We ran r2SCAN meta-GGA on ScRuMoO6 (space group P-421m) and found that its largest atomic moment is 0.38 μB, its magnetisation is 0.00 T, its size of the spin polarisation at Fermi level is 0.00 % and its lead of parallel spins over the best other order is -20 meV per magnetic atom.